First-principles data

When monoclinic La₂PN (P2/c) (absolute temperature 300 K) is calculated with r²SCAN, the κ_L along a in a single 100 nm grain is 1.8 W/(m K), the κ_L along b in a single 100 nm grain is 1.5 W/(m K) and the lattice thermal conductivity along the c axis within a single 100 nm grain is 3.0 W/(m K).
We ran r²SCAN on Mg2CoCr3S8 (R-3m) (at 600 K) and found that its κ_L along a in a single 100 nm grain is 5.4 W/(m K), its κ_L along b in a single 100 nm grain is 5.4 W/(m K) and its lattice thermal conductivity along the c axis within a single 100 nm grain is 5.6 W/(m K).
We ran r²SCAN on orthorhombic ZnSe₂O₅ (Pbcn) (absolute temperature 300 K) and found that its κ_L along a in a single 100 nm grain is 1.9 W/(m K), its κ_L along b in a single 100 nm grain is 1.4 W/(m K) and its lattice thermal conductivity along the c axis within a single 100 nm grain is 1.7 W/(m K).
When orthorhombic BaCaTi₂O₆ (Amm2) (absolute temperature 600 K) is calculated with r²SCAN, the κ_L along a in a single 100 nm grain is 3.4 W/(m K), the κ_L along b in a single 100 nm grain is 2.7 W/(m K) and the lattice thermal conductivity along the c axis within a single 100 nm grain is 2.1 W/(m K).
When tetragonal EuBi₂O₄I (P4/mmm) (absolute temperature 300 K) is calculated with r²SCAN, the κ_L along a in a single 100 nm grain is 6.9 W/(m K), the κ_L along b in a single 100 nm grain is 6.9 W/(m K) and the lattice thermal conductivity along the c axis within a single 100 nm grain is 0.82 W/(m K).
We ran r²SCAN on monoclinic FePS (P2₁/c) (absolute temperature 600 K) and found that its κ_L along a in a single 100 nm grain is 20 W/(m K), its κ_L along b in a single 100 nm grain is 21 W/(m K) and its lattice thermal conductivity along the c axis within a single 100 nm grain is 21 W/(m K).
We ran r²SCAN on beta-Zr₂N₂S (absolute temperature 600 K) and found that its κ_L along a in a single 100 nm grain is 8.1 W/(m K), its κ_L along b in a single 100 nm grain is 8.1 W/(m K) and its lattice thermal conductivity along the c axis within a single 100 nm grain is 3.6 W/(m K).
We ran r2SCAN+U on monoclinic LiCo₂O₄ (P2/m) (absolute temperature 300 K) and found that its κ_L along a in a single 100 nm grain is 15 W/(m K), its κ_L along b in a single 100 nm grain is 20 W/(m K) and its lattice thermal conductivity along the c axis within a single 100 nm grain is 3.2 W/(m K).